Computed values

KCrMnO₄ [Pnma] / PBE+U / conventional cell volume: 337.1 Å³ / number of atoms in the cell: 28
KBi(IO₃)₃(OH) [P-1] / r2SCANh / volume of the conventional unit cell: 495.0 Å³ / number of formula units Z: 2
Ca₂Cu₂Au [C2/m] / r²SCAN / cell volume (20 atoms): 433.0 Å³ / volume per atom: 21.65 Å³
BAs [P6₃mc] / HSE / unit-cell volume (8 atoms): 108.6 Å³
SnPb₃O₄ [I4mm] / rev-vdW-DF2 / cell volume: 317.0 Å³ / number of formula units Z: 2
Ba3Fe4MoO12 [P1] / r2SCAN+U / cell volume V (Z = 1): 334.0 Å³ / volume per atom: 16.70 Å³
SrPbZrVO₆ [F-43m] / r²SCAN / unit cell volume (Z = 4): 513.3 Å³ / volume per atom: 12.83 Å³
Al₄Si₂SeS [C2] / r²SCAN / unit cell volume: 359.3 Å³ / number of formula units Z: 2
Mg₂PtSi [P6₃/mmc] / r²SCAN / unit cell volume: 134.8 Å³ / number of formula units Z: 2
Sn₂S₃ [R-3m] / r2SCAN+rVV10 / volume of the conventional unit cell (hexagonal axes, 15 atoms): 346.5 Å³ / volume per atom: 23.10 Å³
Cd3(CO3)2 [R-3c] / r²SCAN / conventional cell volume (hexagonal axes): 963.6 Å³ / number of atoms in the cell: 66
MgGe₄O₉ [C2] / r2SCAN+rVV10 / unit cell volume: 318.8 Å³ / number of atoms in the cell: 28
CoRhGe2 [P21/c] / r²SCAN / volume of the unit cell: 226.4 Å³ / number of formula units Z: 4
ordered VGe₀.₅Sn₀.₅ [Pmm2] / PET-OMAD-S (machine-learned potential) / unit-cell volume: 150.3 Å³ / number of atoms in the cell: 8 / volume per atom: 18.79 Å³
HfSnO4 [P-4m2] / MACE-MPA-0 (machine-learned potential) / unit cell volume: 69.03 Å³ / number of atoms in the cell: 6
Sr₂AuSb [Fm-3m] / PET-MAD-S 1.6 (machine-learned potential) / cell volume (Z = 4): 488.6 Å³
CuAl₃P₂Se₂ [P-4m2] / r2SCAN+rVV10 / unit-cell volume (8 atoms): 166.8 Å³ / volume per atom: 20.85 Å³
rock-salt KBr [Fm-3m] / GGA-PBEsol / unit-cell volume: 281.8 Å³ / number of atoms in the cell: 8 / volume per atom: 35.23 Å³
Mn₃Pt₂PdNi₂ [Pmmm] / GGA-PBEsol / cell volume (8 atoms): 105.2 Å³ / volume per atom: 13.15 Å³
2H delafossite CuGaO₂ / HSE / cell volume: 87.86 Å³ / number of atoms in the cell: 8
Zr₄GaSi [I422] / r²SCAN / unit cell volume (12 atoms): 238.6 Å³ / volume per atom: 19.88 Å³
Ga2AlAs3 [P3m1] / DFT-LDA / volume of the unit cell: 133.4 Å³ / number of formula units Z: 1
NiAgBi2 [P-3m1] / HSEsol / cell volume V (Z = 1): 86.64 Å³
Ge₂SeO₃ [P2₁] / HSE / cell volume (Z = 2): 226.4 Å³ / volume per atom: 18.87 Å³